Crystal, Symmetry, Theory, Unit cell volume [Å³], Number of formula units Z
iron beryllium silicide FeBeSi, Fdd2, r2SCAN meta-GGA, 229.4, 8